SnAg<sub>2</sub>SbS<sub>4</sub> (Pmn2<sub>1</sub>, #31) by r2SCAN+rVV10 -> energy above hull 93 meV/atom, cohesive energy 3.35 eV/atom, states at Fermi level 0.43 per eV per atom, unenhanced Sommerfeld coefficient 8.00 mJ/(mol K²), density 5.82 g/cm³, formation energy with spin-orbit coupling -0.227 eV/atom
Rh<sub>2</sub>Sc<sub>3</sub>Si<sub>2</sub> (Pbcm, #57) by DFT (r2SCAN) -> energy above hull 57 meV/atom, cohesive energy 5.63 eV/atom, states at Fermi level 0.61 per eV per atom, unenhanced Sommerfeld coefficient 10.01 mJ/(mol K²), density 5.36 g/cm³
RuZrSc (Ima2, #46) by DFT (r2SCAN) -> energy above hull 97 meV/atom, cohesive energy 5.74 eV/atom, states at Fermi level 0.97 per eV per atom, unenhanced Sommerfeld coefficient 6.90 mJ/(mol K²), density 6.57 g/cm³
ZnCuPd<sub>3</sub> (Cmcm, #63) by PBEsol+DMFT -> electronic heat capacity coefficient γ 4.425 mJ/(mol K²)
BaNiSb2 (Fmm2) by r2SCAN+rVV10 -> energy above hull 70 meV/atom, cohesive energy 3.86 eV/atom, states at Fermi level 0.57 per eV per atom, unenhanced Sommerfeld coefficient 5.36 mJ/(mol K²), density 6.49 g/cm³, formation energy with spin-orbit coupling -0.679 eV/atom
Pd<sub>2</sub>Ni<sub>2</sub>TiHf<sub>2</sub>As<sub>4</sub> (Pm, #6) by DFT (r2SCAN) -> energy above hull 37 meV/atom, cohesive energy 4.99 eV/atom, states at Fermi level 0.10 per eV per atom, unenhanced Sommerfeld coefficient 2.6 mJ/(mol K²), density 9.50 g/cm³, formation energy with spin-orbit coupling -0.772 eV/atom
Ga<sub>6</sub>ZnAg (C2/m, #12) by DFT (r2SCAN) -> energy above hull 103 meV/atom, cohesive energy 2.58 eV/atom, states at Fermi level 0.31 per eV per atom, unenhanced Sommerfeld coefficient 5.92 mJ/(mol K²), density 6.74 g/cm³
Li2EuSiO4 (P3121) by DFT (r2SCAN) -> isochoric heat capacity (50 K) 18.4 J/(mol K), isochoric heat capacity (100 K) 51.2 J/(mol K), isochoric heat capacity (200 K) 107.2 J/(mol K), isochoric heat capacity (298 K) 140.0 J/(mol K), isochoric heat capacity (600 K) 179.2 J/(mol K), isochoric heat capacity (1000 K) 192.0 J/(mol K)